DFT results

r2SCAN with spin–orbit coupling predicts that n-type carriers in strontium dialuminate (space group Pmn2₁) has a Seebeck coefficient at 600 K (doping 1e+18 per cm³) of -476 μV/K, a Seebeck coefficient at 600 K (doping 1e+19 per cm³) of -281 μV/K and a Seebeck coefficient at 600 K (doping 1e+20 per cm³) of -112 μV/K. DFT-r2SCAN predicts that the (001) face of Sc₂Fe₃Si₅ (space group P4/mnc) has a work function of 4.23 eV. r2SCAN+rVV10 gives Rb₂US₂Cl₄ (space group C2/m) a field gradient Vzz (Rb) of 0.58 ×10²¹ V/m², a field gradient's asymmetry (Rb) of 0.64, a quadrupole coupling size (Rb) of 1.88 MHz, a highest NQR line (Rb) of 1.00 MHz, a field gradient Vzz (U) of -4.47 ×10²¹ V/m² and a field gradient's asymmetry (U) of 0.43. DFT-r2SCAN predicts that Sn5Ge4 (space group C2/m) has a volume of 29.5 Å³ per atom.